- BaSr7Mn2Ti6O24 in Amm2: r2SCAN+U unit-cell volume 945.6 Å³, number of atoms in the cell 80, volume per atom 11.82 Å³
- Al2Ge2O7 in P2_1/c: DFT-r2SCAN cell volume V (22 atoms) 250.1 Å³
- ordered Ta0.5Nb0.5Ir5 in C2/m: DFT-PBEsol unit cell volume 347.4 Å³, number of atoms in the cell 24
- Li10Sr5Ge4SiO20 in P1: DFT-r2SCAN conventional cell volume 470.4 Å³, number of formula units Z 1
- Cs2CeCl6 in P-3m1: r2SCAN+rVV10 unit-cell volume 285.3 Å³, number of formula units Z 1
- Zr11N15 in C2/m: DFT-r2SCAN cell volume 711.9 Å³, number of atoms in the cell 52
- ordered CdS0.5Te0.5 in P-4m2: DFT-PBE cell volume 123.6 Å³, number of atoms in the cell 4
- Na2LiAl3P4 in P-4m2: DFT-HSE06 unit cell volume (10 atoms) 193.1 Å³
- SrMgScCd in P4mm: SevenNet-l3i5 (machine-learned potential) cell volume (Z = 1) 113.8 Å³
- CaLaGa4 in Imm2: PET-OMat-S (machine-learned potential) (remark: doubtful: it relaxed to a cell whose proportions differ from the given one's by over 8%) cell volume V 269.5 Å³, number of atoms in the cell 12
- Ba3TiTe5 in P6_3/mcm: DFT-PBE unit cell volume 611.3 Å³, number of atoms in the cell 18
- Sr3Nb2O8 in R-3m: SevenNet-0 (machine-learned potential) unit cell volume (hexagonal axes) 639.5 Å³, number of atoms in the cell 39
- Pb2HgSTe2 in Imm2: DFT-HSE06 conventional cell volume 361.7 Å³, number of atoms in the cell 12
- MoGe in Pm-3m: DFT-PBEsol cell volume 29.57 Å³, number of atoms in the cell 2
- BaLaCuNiO5 in P4/mmm: DFT-r2SCAN cell volume 233.8 Å³, number of atoms in the cell 18
- HgCd2S2Se in P3m1: DFT-PBE unit-cell volume 165.7 Å³, number of atoms in the cell 6, volume per atom 27.61 Å³
- K4P3Br3 in Cm: SevenNet-0 (machine-learned potential) unit-cell volume 800.3 Å³, number of atoms in the cell 20
- Ta3WC4 in Pm-3m: PET-OMAD-S (machine-learned potential) unit-cell volume (8 atoms) 86.19 Å³
- SiO2 in C2221: BKS (force field) cell volume 355.5 Å³, number of atoms in the cell 24, volume per atom 14.81 Å³
- kamchatkite KCu3O(SO4)2Cl in Pnma: r2SCAN+U unit cell volume 885.8 Å³, number of atoms in the cell 64, volume per atom 13.84 Å³
- CuPt-ordered Ga0.5Al0.5As: r2SCAN+rVV10 cell volume (hexagonal axes) 271.9 Å³, number of atoms in the cell 12, volume per atom 22.66 Å³
- SrMg2P2O8 in P-3: PET-MAD-S 1.6 (machine-learned potential) unit cell volume 185.6 Å³, number of formula units Z 1, volume per atom 14.28 Å³
- K2NiAs2 in Cmcm: DFT-r2SCAN cell volume V (Z = 4) 560.4 Å³
- cubic BaSnO3 in Pm-3m: optB86b-vdW unit cell volume (5 atoms) 71.10 Å³, volume per atom 14.22 Å³